Calculated properties

When PdSnAs (P21/c) is calculated with DFT (r2SCAN), the E_f is -0.3 eV atom⁻¹.
When In2GaF5 (C2/c, No. 15) is calculated with r2SCAN+rVV10, the phonon free energy at 50 K is 40 meV per atom, the phonon free energy at 100 K is 35 meV per atom, the phonon free energy at 200 K is 15 meV per atom, the phonon free energy at 298 K is -14 meV per atom, the phonon free energy at 600 K is -145 meV per atom and the phonon free energy at 1000 K is -377 meV per atom.
When In5GaAlAsSb6 (Cm) is calculated with DFT (r2SCAN) (remark: doubtful: the gap is so narrow that the bands may be crossed or inverted), the theoretical electronic band gap is 0.1 eV.
When CaY5Bi6 (C2/m, No. 12) is calculated with r2SCAN+rVV10, the C44 is 44.8 GPa, the C55 is 44.7 GPa, the C66 is 31.4 GPa, the C15 is -18.8 GPa, the C25 is 18.8 GPa and the C35 is -0.1 GPa.
We ran hybrid DFT (HSE06) on hcp Cd and found that its C33 is 49.6 GPa, its C44 is 22.3 GPa and its C66 is 36.0 GPa. Measurements on Cd (P63/mmc) find a C33 of 50.85 GPa (hcp, single crystal, 300 K, adiabatic), a C44 of 18.5 GPa (hexagonal, single crystal, 293 K, ultrasonic) and a C66 of 37.5 GPa (hexagonal, single crystal, 298 K).
We ran r2SCAN with HSE06 band edges on N at the S position (N_S) in Tl3BS3 (P21/m, No. 11) (site 2e at 0.33 0.25 0.57, in the growth that favours it most) and found that its defect formation enthalpy with the Fermi energy at midgap is 3.22 eV.
When Sc4Co (I4/m, No. 87) is calculated with DFT (r2SCAN), the C11 is 94.4 GPa, the C12 is 47.1 GPa, the C13 is 38.0 GPa, the C33 is 138 GPa, the C44 is 42.2 GPa and the C66 is 37.0 GPa.
When V3B4 (Immm) (-2% uniaxial strain along [100]) is calculated with PET-OMat-S (machine-learned potential), the lowest zone-center optical phonon frequency (negative if imaginary) is 248.4 cm^-1.